First-principles data

r²SCAN predicts that K2Cu4Am4S9 (C2/m, monoclinic) has a plasma frequency of 1.36 eV, a vF,rms of 1.88 ×10⁵ m/s, a λ × ρ0 of 54.9 ×10⁻¹⁶ Ω m², a plasma frequency along the direction where it is lowest of 0.83 eV, a max. plasma freq. of 1.98 eV and a ρ0λ along the best axis of 29.0 ×10⁻¹⁶ Ω m².
r²SCAN+rVV10 gives C24H24Cl6Sb (P-1) a plasma frequency of 0.87 eV, a vF,rms of 2.70 ×10⁵ m/s, a λ × ρ0 of 175 ×10⁻¹⁶ Ω m², a plasma frequency along the direction where it is lowest of 0.05 eV, a max. plasma freq. of 1.51 eV and a ρ0λ along the best axis of 58.4 ×10⁻¹⁶ Ω m².
r²SCAN predicts that Sr3Zn2Ga4 (C2/m, monoclinic) has a plasma frequency of 3.59 eV, a vF,rms of 4.60 ×10⁵ m/s, a λ × ρ0 of 19.6 ×10⁻¹⁶ Ω m², a plasma frequency along the direction where it is lowest of 2.64 eV, a max. plasma freq. of 4.39 eV and a ρ0λ along the best axis of 13.9 ×10⁻¹⁶ Ω m².
r²SCAN predicts that ScZr2Bi (Cmcm, orthorhombic) has a plasma frequency of 2.59 eV, a vF,rms of 2.59 ×10⁵ m/s, a λ × ρ0 of 20.5 ×10⁻¹⁶ Ω m², a plasma frequency along the direction where it is lowest of 2.11 eV, a max. plasma freq. of 2.89 eV and a ρ0λ along the best axis of 16.6 ×10⁻¹⁶ Ω m².
r²SCAN predicts that Zr2TaGe2 (P4/mbm, tetragonal) has a plasma frequency of 3.45 eV, a vF,rms of 4.91 ×10⁵ m/s, a λ × ρ0 of 21.0 ×10⁻¹⁶ Ω m², a plasma frequency along the direction where it is lowest of 3.26 eV, a max. plasma freq. of 3.55 eV and a ρ0λ along the best axis of 20.1 ×10⁻¹⁶ Ω m².
r²SCAN predicts that Ta2WMo8 (C2/m, monoclinic) has a plasma frequency of 6.52 eV, a vF,rms of 7.65 ×10⁵ m/s, a λ × ρ0 of 9.53 ×10⁻¹⁶ Ω m², a plasma frequency along the direction where it is lowest of 6.17 eV, a max. plasma freq. of 6.77 eV and a ρ0λ along the best axis of 9.10 ×10⁻¹⁶ Ω m².
r²SCAN predicts that Y5Ru2Rh (I4/mcm, tetragonal) has a plasma frequency of 1.88 eV, a vF,rms of 2.48 ×10⁵ m/s, a λ × ρ0 of 37.3 ×10⁻¹⁶ Ω m², a plasma frequency along the direction where it is lowest of 1.78 eV, a max. plasma freq. of 1.92 eV and a ρ0λ along the best axis of 36.4 ×10⁻¹⁶ Ω m².
r²SCAN predicts that Hf6NiAs2 (P-62m, hexagonal) has a plasma frequency of 3.43 eV, a vF,rms of 3.81 ×10⁵ m/s, a λ × ρ0 of 16.2 ×10⁻¹⁶ Ω m², a plasma frequency along the direction where it is lowest of 1.77 eV, a max. plasma freq. of 5.39 eV and a ρ0λ along the best axis of 6.69 ×10⁻¹⁶ Ω m².
r²SCAN predicts that Hf2Pt9Au (P4/mmm, tetragonal) has a plasma frequency of 4.29 eV, a vF,rms of 4.19 ×10⁵ m/s, a λ × ρ0 of 12.6 ×10⁻¹⁶ Ω m², a plasma frequency along the direction where it is lowest of 3.34 eV, a max. plasma freq. of 4.70 eV and a ρ0λ along the best axis of 10.9 ×10⁻¹⁶ Ω m².
r²SCAN predicts that Co2MnGe (Fm-3m) has a plasma frequency of 4.83 eV, a vF,rms of 5.72 ×10⁵ m/s, a λ × ρ0 of 12.5 ×10⁻¹⁶ Ω m² and a degree of spin polarization of the current of 97 %.
r²SCAN predicts that Sc2NiIr (P4/mmm, tetragonal) has a plasma frequency of 5.17 eV, a vF,rms of 5.65 ×10⁵ m/s, a λ × ρ0 of 11.0 ×10⁻¹⁶ Ω m², a plasma frequency along the direction where it is lowest of 4.44 eV, a max. plasma freq. of 6.37 eV and a ρ0λ along the best axis of 7.99 ×10⁻¹⁶ Ω m².
r²SCAN+rVV10 predicts that C18H8N4Se2Te2 (P-1) has a plasma frequency of 0.64 eV, a vF,rms of 2.32 ×10⁵ m/s, a λ × ρ0 of 300 ×10⁻¹⁶ Ω m², a plasma frequency along the direction where it is lowest of 0.19 eV, a max. plasma freq. of 1.05 eV and a ρ0λ along the best axis of 119 ×10⁻¹⁶ Ω m².
r²SCAN gives β-DyAl3 (R-3m, rhombohedral) a plasma frequency of 3.93 eV, a vF,rms of 6.60 ×10⁵ m/s, a λ × ρ0 of 22.4 ×10⁻¹⁶ Ω m², a plasma frequency along the direction where it is lowest of 3.84 eV, a max. plasma freq. of 4.10 eV and a ρ0λ along the best axis of 21.1 ×10⁻¹⁶ Ω m².
r²SCAN gives BaNiIrSi2 (I-4m2, tetragonal) a plasma frequency of 3.55 eV, a vF,rms of 4.48 ×10⁵ m/s, a λ × ρ0 of 18.7 ×10⁻¹⁶ Ω m², a plasma frequency along the direction where it is lowest of 1.89 eV, a max. plasma freq. of 4.13 eV and a ρ0λ along the best axis of 13.9 ×10⁻¹⁶ Ω m².
r²SCAN predicts that La2Pd3Zn4Ga (P-4m2) has a plasma frequency of 3.98 eV, a vF,rms of 4.64 ×10⁵ m/s, a λ × ρ0 of 15.8 ×10⁻¹⁶ Ω m², a plasma frequency along the direction where it is lowest of 2.56 eV, a max. plasma freq. of 4.53 eV and a ρ0λ along the best axis of 12.2 ×10⁻¹⁶ Ω m².
r²SCAN predicts that Ba2Pt3AuIn4 (P-4m2, tetragonal) has a plasma frequency of 3.97 eV, a vF,rms of 5.51 ×10⁵ m/s, a λ × ρ0 of 18.5 ×10⁻¹⁶ Ω m², a plasma frequency along the direction where it is lowest of 3.06 eV, a max. plasma freq. of 4.35 eV and a ρ0λ along the best axis of 15.0 ×10⁻¹⁶ Ω m².
r²SCAN gives MgAgGa (Pmma, orthorhombic) a plasma frequency of 7.37 eV, a vF,rms of 11.3 ×10⁵ m/s, a λ × ρ0 of 10.8 ×10⁻¹⁶ Ω m², a plasma frequency along the direction where it is lowest of 6.19 eV, a max. plasma freq. of 7.91 eV and a ρ0λ along the best axis of 9.67 ×10⁻¹⁶ Ω m².
r²SCAN predicts that HfTiCu3 (P4/nmm) has a plasma frequency of 3.15 eV, a vF,rms of 4.38 ×10⁵ m/s, a λ × ρ0 of 22.7 ×10⁻¹⁶ Ω m², a plasma frequency along the direction where it is lowest of 1.90 eV, a max. plasma freq. of 3.61 eV and a ρ0λ along the best axis of 17.2 ×10⁻¹⁶ Ω m².
r²SCAN gives CaAl6 (P4/nbm, tetragonal) a plasma frequency of 5.03 eV, a vF,rms of 8.06 ×10⁵ m/s, a λ × ρ0 of 16.8 ×10⁻¹⁶ Ω m², a plasma frequency along the direction where it is lowest of 3.08 eV, a max. plasma freq. of 5.76 eV and a ρ0λ along the best axis of 13.1 ×10⁻¹⁶ Ω m².
r²SCAN predicts that La3Pd8Zn3 (C2/m, monoclinic) has a plasma frequency of 3.44 eV, a vF,rms of 4.08 ×10⁵ m/s, a λ × ρ0 of 18.6 ×10⁻¹⁶ Ω m², a plasma frequency along the direction where it is lowest of 3.13 eV, a max. plasma freq. of 3.64 eV and a ρ0λ along the best axis of 16.4 ×10⁻¹⁶ Ω m².
r²SCAN predicts that Mo2CrGe (P42/mmc, tetragonal) has a plasma frequency of 4.33 eV, a vF,rms of 4.47 ×10⁵ m/s, a λ × ρ0 of 12.0 ×10⁻¹⁶ Ω m², a plasma frequency along the direction where it is lowest of 4.31 eV, a max. plasma freq. of 4.37 eV and a ρ0λ along the best axis of 11.7 ×10⁻¹⁶ Ω m².
r²SCAN predicts that LaAgAu2 (Fm-3m) has a plasma frequency of 4.96 eV, a vF,rms of 7.77 ×10⁵ m/s and a λ × ρ0 of 16.7 ×10⁻¹⁶ Ω m².
r²SCAN predicts that Hf8MnCo2 (C2/m, monoclinic) has a plasma frequency of 2.54 eV, a vF,rms of 2.49 ×10⁵ m/s, a λ × ρ0 of 21.0 ×10⁻¹⁶ Ω m², a plasma frequency along the direction where it is lowest of 2.29 eV, a max. plasma freq. of 2.88 eV and a ρ0λ along the best axis of 18.4 ×10⁻¹⁶ Ω m².
r²SCAN predicts that Sr2MgGa3 (Fmmm, orthorhombic) has a plasma frequency of 2.70 eV, a vF,rms of 4.37 ×10⁵ m/s, a λ × ρ0 of 32.2 ×10⁻¹⁶ Ω m², a plasma frequency along the direction where it is lowest of 2.32 eV, a max. plasma freq. of 3.07 eV and a ρ0λ along the best axis of 25.4 ×10⁻¹⁶ Ω m².
r²SCAN gives ZrCo3P2 (C2/m) a plasma frequency of 1.59 eV, a vF,rms of 1.78 ×10⁵ m/s, a λ × ρ0 of 39.0 ×10⁻¹⁶ Ω m², a plasma frequency along the direction where it is lowest of 1.07 eV, a max. plasma freq. of 1.96 eV and a ρ0λ along the best axis of 27.8 ×10⁻¹⁶ Ω m².
r²SCAN gives SrAu4 (C2/m, monoclinic) a plasma frequency of 5.38 eV, a vF,rms of 9.18 ×10⁵ m/s, a λ × ρ0 of 16.1 ×10⁻¹⁶ Ω m², a plasma frequency along the direction where it is lowest of 4.89 eV, a max. plasma freq. of 6.12 eV and a ρ0λ along the best axis of 12.7 ×10⁻¹⁶ Ω m².
r²SCAN predicts that Cu2Zn5Ga12 (C2/m, monoclinic) has a plasma frequency of 5.37 eV, a vF,rms of 8.28 ×10⁵ m/s, a λ × ρ0 of 15.1 ×10⁻¹⁶ Ω m², a plasma frequency along the direction where it is lowest of 4.92 eV, a max. plasma freq. of 5.64 eV and a ρ0λ along the best axis of 13.8 ×10⁻¹⁶ Ω m².
r²SCAN predicts that Ba3Cu2Zn2P4 (P-3m1, trigonal) has a plasma frequency of 0.68 eV, a vF,rms of 2.47 ×10⁵ m/s, a λ × ρ0 of 285 ×10⁻¹⁶ Ω m², a plasma frequency along the direction where it is lowest of 0.37 eV, a max. plasma freq. of 0.79 eV and a ρ0λ along the best axis of 221 ×10⁻¹⁶ Ω m².
r²SCAN predicts that Sr2PdPtZn (Imm2, orthorhombic) has a plasma frequency of 4.58 eV, a vF,rms of 6.51 ×10⁵ m/s, a λ × ρ0 of 15.9 ×10⁻¹⁶ Ω m², a plasma frequency along the direction where it is lowest of 3.79 eV, a max. plasma freq. of 5.28 eV and a ρ0λ along the best axis of 12.6 ×10⁻¹⁶ Ω m².
r²SCAN gives Y6P3TeSe2 (C2/m, monoclinic) a plasma frequency of 3.88 eV, a vF,rms of 6.34 ×10⁵ m/s, a λ × ρ0 of 21.8 ×10⁻¹⁶ Ω m², a plasma frequency along the direction where it is lowest of 3.02 eV, a max. plasma freq. of 4.35 eV and a ρ0λ along the best axis of 18.0 ×10⁻¹⁶ Ω m².
r²SCAN gives Sc4Ru2Cu (R-3m, rhombohedral) a plasma frequency of 3.21 eV, a vF,rms of 3.09 ×10⁵ m/s, a λ × ρ0 of 16.5 ×10⁻¹⁶ Ω m², a plasma frequency along the direction where it is lowest of 2.99 eV, a max. plasma freq. of 3.32 eV and a ρ0λ along the best axis of 15.6 ×10⁻¹⁶ Ω m².
r²SCAN gives Ca3RuGa3 (C2/m, monoclinic) a plasma frequency of 2.51 eV, a vF,rms of 3.21 ×10⁵ m/s, a λ × ρ0 of 26.9 ×10⁻¹⁶ Ω m², a plasma frequency along the direction where it is lowest of 1.28 eV, a max. plasma freq. of 3.44 eV and a ρ0λ along the best axis of 14.9 ×10⁻¹⁶ Ω m².